Calculated properties

Dy$_{3}$Li$_{4}$S$_{8}$Y (R$\bar{3}$m)
functional: r2SCAN
V$_{zz}$ at the Y nucleus: 1.03 ×10²¹ V/m²
(V$_{xx}$ − V$_{yy}$)/V$_{zz}$ at the Y site: 0.00

FeB-type zirconium monogermanide (001)/hexagonal manganese telluride (10$\bar{1}$0) contact
functional: r2SCAN+rVV10 with HSE06 band edges
remark: this method failed a lab check: a barrier's change between two metals on one substrate
n-type Schottky barrier height: 0.519 eV
p-type Schottky barrier height: 0.546 eV

inverse perovskite InNTi$_{3}$, uniaxial strain ∥ [001]: +3%
functional: LDA
E$_{strained}$ − E$_{unstrained}$: 1.600 meV per atom
uniaxial stress σ (positive in tension): 2.387 GPa

MoN$_{4}$Na$_{2}$Si (I$\bar{4}$), ε$_{biax}$ = +4.5% in the (001) plane
functional: vdW-DF-C09
atomic volume: 14.0 Å3/atom